First-principles data

We ran r2SCAN+rVV10 on Cs2TiGe3O9 [R32] and found that its unit cell volume (hexagonal axes) is 1548 Å³ and its number of formula units Z is 6.

We ran r2SCAN meta-GGA on SrCuF6 [R-3m] and found that its cell volume (hexagonal axes, Z = 3) is 294.0 Å³.

We ran r2SCAN meta-GGA on BaSrY2Pd4 [Pmm2] and found that its conventional cell volume is 207.6 Å³ and its number of formula units Z is 1.

We ran rVV10 on In2BAl2N5 [R3m] and found that its conventional cell volume (hexagonal axes) is 359.1 Å³, its number of formula units Z is 3 and its volume per atom is 11.97 Å³.

We ran BEEF-vdW on HfVW2 [Cmmm] and found that its cell volume (Z = 2) is 133.1 Å³.

We ran DFT (PBE) on DyV2Fe10 [Immm] and found that its volume of the unit cell is 334.4 Å³ and its number of formula units Z is 2.

We ran PBE+D3(BJ) on Pt4S3Se3Te2 [P3m1] and found that its unit cell volume is 243.3 Å³ and its number of formula units Z is 1.

We ran DFT (PBEsol) on LiLaPd6B [F-43m] and found that its unit cell volume (Z = 4) is 550.1 Å³.

We ran r2SCAN+rVV10 on RbGeI3 [Pm-3m] and found that its volume of the conventional unit cell is 200.0 Å³ and its number of formula units Z is 1.

When AlGaPAs [I212121] is calculated with GFN1-xTB (tight binding), the unit cell volume is 355.3 Å³, the number of atoms in the cell is 16 and the volume per atom is 22.21 Å³.

When RuIn3 [P42/mnm] is calculated with DFT (PBE), the cell volume V is 367.1 Å³ and the number of formula units Z is 4.

When NaLiOs2O6 [Pc] is calculated with r2SCAN meta-GGA, the volume of the conventional unit cell is 208.6 Å³, the number of formula units Z is 2 and the volume per atom is 10.43 Å³.